First-principles data

When K2NaLaF6 [I4/m] is calculated with SevenNet-l3i5 (machine-learned potential), the conventional cell volume is 373.2 Å³ and the number of formula units Z is 2.
When CsK2BiF6 [R3] is calculated with HISS+SOC, the conventional cell volume (hexagonal axes) is 660.7 Å³, the number of atoms in the cell is 30 and the volume per atom is 22.02 Å³.
When Mn3FeCo4 [Pmmm] is calculated with PBEsol, the conventional cell volume is 88.73 Å³ and the number of atoms in the cell is 8.
We ran SevenNet-l3i5 (machine-learned potential) on PdTb2BaO5 [P4/mbm] and found that its conventional cell volume is 259.4 Å³ and its number of formula units Z is 2.
We ran r2SCAN on Al16WMoTa2Ti4 [Pm] (remark: doubtful: the cells may differ in a second way, such as a distortion that only some of them made, so their differences needn't come from the stated change) and found that its conventional cell volume (24 atoms) is 373.6 Å³.
When TiTaC2 [P63mc] is calculated with PBEsol, the conventional cell volume is 96.12 Å³ and the number of atoms in the cell is 8.
When SnIrFeMn [Pmmm] is calculated with MACE-MPA-0 (machine-learned potential), the conventional cell volume (Z = 1) is 59.99 Å³.
We ran r2SCAN on Bi2MgHfO6 [R3] and found that its conventional cell volume (hexagonal axes, Z = 3) is 406.8 Å³ and its volume per atom is 13.56 Å³.
When Ge2Si9C [P3m1] is calculated with PBEsol, the conventional cell volume (Z = 1) is 227.6 Å³.
We ran B3LYP on In8GeSi7O28 [Cm] and found that its conventional cell volume (88 atoms) is 1089 Å³.
We ran HSEsol+SOC on Cu2ScNaCl6 [R-3] and found that its conventional cell volume (hexagonal axes) is 675.1 Å³, its number of atoms in the cell is 30 and its volume per atom is 22.50 Å³.
When InZnBa2 [P4/mmm] is calculated with vdW-DF2, the conventional cell volume is 158.5 Å³ and the number of formula units Z is 1.